## triclinic Na2Mn3O7 (P-1, #2)
r2SCAN+U results
remark: without scattering by spins
average κL at 300 K without isotope scattering (r2SCAN+U, phonon BTE): 7.89 W/m·K

## cubic Sr2Au (Fm-3m, #225), on the lattice of Ba2Au
HSE06 results
calculated band gap: 0.0 eV

## monoclinic Ca3Au4Ge2 (C2/m, #12)
r2SCAN results
mean atomic volume: 22 A^3/atom

## tetragonal Ag2AuVS4 (I-42m, #121)
r2SCAN results
mean atomic volume: 22 A^3/atom

## orthorhombic WMoS4 (Amm2, #38), vacancy on the Mo sublattice (VMo), in the growth that favours it most
r2SCAN+rVV10 with HSE06 band edges results
remark: further charges may be stable
defect formation energy of the -4 charge state for EF at the valence band edge: 8.64 eV

## rhombohedral LaAlO3 (R-3c, #167), vacancy on the O sublattice (VO)
HSE06 results
remark: further charges may be stable
PL FWHM (300 K, hole capture, initial charge +1): 0.70 eV

## tetragonal Mg4Pt3Au (P4/mmm, #123), (100) surface plane, Pt2Au (out of Pt3Au) termination above 4 Mg
r2SCAN results
work function: 4.5 eV

## hexagonal MoSe2(0001)/trigonal AgScSe2(10-10) junction
r2SCAN+rVV10 results
work of interfacial separation: 0.256 J m⁻²
minimum atom–atom distance between film and substrate: 3.37 Å
interfacial dipole: -0.0267 eV